| formula | symmetry | functional | remark | bulk-to-shear modulus ratio | v$_l$ [km/s] | transverse acoustic velocity [km/s] | mean sound velocity v$_m$ [km/s] | θ$_{Debye}$ [K] | minimum lattice contribution to the thermal conductivity [W m⁻¹ K⁻¹] |
|---|---|---|---|---|---|---|---|---|---|
| intermetallic W$_2$Co$_3$Ni$_3$ | R32 | r²SCAN | metallic, and in good metals electrons carry most of the heat | 3.56 | 5.14 | 2.32 | 2.62 | 344 | 1.1 |
| NbSb$_2$ (niobium diantimonide) | C2/m | r²SCAN | metallic, and in good metals electrons carry most of the heat | 1.38 | 4.98 | 3.02 | 3.34 | 350 | 0.76 |